r2SCAN+rVV10 with HSE06 band edges gives tetragonal YSi2(001) deposited on WS2(0001) (remark: this method failed a lab check: a barrier's change between two metals on one substrate) an n-type SBH of 0.54 eV and a p-type SBH of 0.96 eV.
r2SCAN meta-GGA predicts that Ba3Au2Zn2As4 (space group P-3m1) has an E_form of -0.94 eV atom⁻¹.
DFT (PBEsol) predicts that Fe2IrRh3Pt3 (space group No. 8) (+1% biaxial strain in the (010) plane) (remark: not the ground state) has a net magnetization of 0.71 μB per atom.
r2SCAN+rVV10 gives Au(HF2)F4 (space group No. 5) a zz component of the H electric-field-gradient tensor in its principal axis system of 0.73 ×10²¹ V/m², an EFG asymmetry parameter η at the H site of 0.11, a magnitude of C_Q(H) of 0.051 MHz and a H NQR frequency ν_NQR (highest line) of 0.039 MHz.
r2SCAN meta-GGA gives Mo2C (space group No. 164) a zz component of the Mo electric-field-gradient tensor in its principal axis system of -3.54 ×10²¹ V/m², an EFG asymmetry parameter η at the Mo site of 0.00, a magnitude of C_Q(Mo) of 1.88 MHz, a Mo NQR frequency ν_NQR (highest line) of 0.565 MHz and a zz component of the C electric-field-gradient tensor in its principal axis system of 0.01 ×10²¹ V/m².
r2SCAN meta-GGA predicts that LaAg6Al2 (space group No. 123) has a resistivity–mean free path product along the worst axis of 15.7 ×10⁻¹⁶ Ω m².
r2SCAN+rVV10 gives K2Po5 (space group No. 12) an E_form of -0.53 eV atom⁻¹.
r2SCAN meta-GGA gives L-Mg2NF an average linear coefficient of thermal expansion (CTE) at 100 K of 2.9 10⁻⁶/K, an average linear coefficient of thermal expansion (CTE) at 200 K of 8.2 10⁻⁶/K, an average linear coefficient of thermal expansion (CTE) at room temperature of 10.7 10⁻⁶/K, an average linear coefficient of thermal expansion (CTE) at 400 K of 11.9 10⁻⁶/K, an average linear coefficient of thermal expansion (CTE) at 500 K of 12.6 10⁻⁶/K and an average linear coefficient of thermal expansion (CTE) at 700 K of 13.2 10⁻⁶/K.
r2SCAN meta-GGA gives Ba3Mg4Si4 (space group No. 71) a C_abs/V of a small sphere in water (400–700 nm) of 9.4 μm²/μm³ and a C_abs/V of a small sphere in water (700–1350 nm) of 1.8 μm²/μm³.
r2SCAN+U+rVV10 gives MnPO3F·2H2O (space group P-1) an elastic constant C44 of 22.6 GPa, an elastic constant C55 of 20.7 GPa, an elastic constant C66 of 31.1 GPa, an elastic constant C14 of -1.1 GPa, an elastic constant C15 of -4.9 GPa and an elastic constant C16 of 1.5 GPa.
r2SCAN+rVV10 predicts that Rb3LiU3Se8 (space group No. 166) has a valence band effective density of states N_v at room temperature of 3.7e+20 per cm³, an energy offset ΔE to the next same-spin valence band of 0.00 eV and an energy separation between the spin-up and spin-down valence-band maxima of 0.98 eV.
r2SCAN+U and HSE06 predicts that FeAl2SnO6 (space group No. 1) has a frequency of the highest polar LO mode of 778 1/cm.